Simulation summary

[SOGGA] YHfNi₂ (P4/mmm, #123): unit cell volume (4 atoms) = 67.64 Å³, volume per atom = 16.91 Å³
[DFT (PBE)] rock-salt ZrN (Fm-3m, #225): cell volume V = 97.39 Å³, number of atoms in the cell = 8
[non-SCC DFTB (tight binding)] SiO₂ (P1, #1): unit cell volume (Z = 4) = 194.5 Å³
[DFT (r2SCAN)] Sr2PtGa7 (P-4m2): volume of the conventional unit cell = 204.5 Å³, number of formula units Z = 1
[r²SCAN+SOC] RuCu (P4mm): unit-cell volume (6 atoms) = 76.13 Å³, volume per atom = 12.69 Å³
[hybrid DFT (HSE06)] Ca₂Ge₃O₈ (R-3m, #166): volume of the conventional unit cell (hexagonal axes, Z = 3) = 454.7 Å³
[MACE-MPA-0 (machine-learned potential)] CsLiSO₄ (F-43m, #216): conventional cell volume (28 atoms) = 494.3 Å³, volume per atom = 17.65 Å³
[MACE-MPA-0 (machine-learned potential)] Pd6Pt (C2/m): volume of the unit cell = 216.5 Å³, number of formula units Z = 2